First-principles data

crystal & symmetry & functional & remark & result \\
\hline
orthorhombic Sr2Pb2CuFeO6 & Pnc2 & DFT-HSE06 & - & highest Fe on-site moment magnitude within atom-centered spheres 3.92 Bohr magnetons \\
monoclinic CsZnF4 & C2/c & DFT-HSE06 & - & highest Zn on-site moment magnitude within atom-centered spheres 0.31 Bohr magnetons; highest F on-site moment magnitude within atom-centered spheres 0.18 Bohr magnetons \\
monoclinic Mn2WO5 & C2/c & DFT-HSE06 & - & highest Mn on-site moment magnitude within atom-centered spheres 4.09 Bohr magnetons \\
orthorhombic Cs2TcP2 & Ibam & DFT-HSE06 & - & highest Tc on-site moment magnitude within atom-centered spheres 0.28 Bohr magnetons \\
monoclinic CaV2(PO4)3 & C2 & DFT-HSE06 & - & highest V on-site moment magnitude within atom-centered spheres 1.53 Bohr magnetons \\
monoclinic HgIrCl6 & C2 & DFT-HSE06 & - & highest Ir on-site moment magnitude within atom-centered spheres 0.57 Bohr magnetons \\
triclinic BaFeCr2O8 & P-1 & DFT-HSE06 & - & highest Fe on-site moment magnitude within atom-centered spheres 3.46 Bohr magnetons \\
tetragonal TlBa2PrCu2O7 & P4/mmm & DFT-HSE06 & 4f moments left out & highest Cu on-site moment magnitude within atom-centered spheres 0.67 Bohr magnetons \\